Simulation summary

r²SCAN gives monoclinic Co3Ir2 intermetallic in P2/c a Co 3d PDOS at E_F (states/eV/Co atom) of 0.79 and an Ir 5d PDOS at E_F (states/eV/Ir atom) of 0.79.
GFN1-xTB (tight binding) gives Sc on the W site (Sc_W) (site 2 of 2) in trigonal W2Nb2S7Te in P3m1 (1 of 6 replaced) a D(E) averaged from about 0.4 eV below to about 0.4 eV above E_F of 0.833 states/eV per atom.
r²SCAN gives monoclinic calcium ruthenium indium germanide (CaRuInGe2) in C2/m a V/N of 21 Å^3/atom.
r²SCAN predicts that tetragonal thallium indium protactinium fluoride (Tl2InPaF8) in I-4m2 has an ab-plane effective electron mass of 38 m₀ and an effective electron mass in the c direction of 49 m₀.
r²SCAN gives ZrGeO4 in I41/a (+1.5% biaxial strain in the (001) plane) a strain energy E_s of 6.819 meV atom⁻¹ and a mean in-plane stress (negative in compression) of 6.823 GPa.
r²SCAN+rVV10 gives monoclinic aluminum rhodium oxide (Al3RhO6) in P21/c a V/N of 10 Å^3/atom.
r²SCAN predicts that tetragonal Ti2Pd5Cu intermetallic in I4/mmm has a Ti 3d PDOS at E_F (states/eV/Ti atom) of 1.72, a Pd 4d PDOS at E_F (states/eV/Pd atom) of 0.16 and a Cu 3d PDOS at E_F (states/eV/Cu atom) of 0.11.
r²SCAN gives orthorhombic silver copper fluoride (AgCu2F5) in Cmcm (remark: without LO-TO splitting) a highest phonon wavenumber at q = 0 (without LO–TO splitting) of 528 1/cm.